Calculated properties

F-43m BeTe(111)B on P21/c BaO2H2(001) by r2SCAN+rVV10 => ideal work of separation 1.41 J m-2, shortest nearest-neighbor distance across the interface 1.45 Å, interface dipole Δ 2.92 eV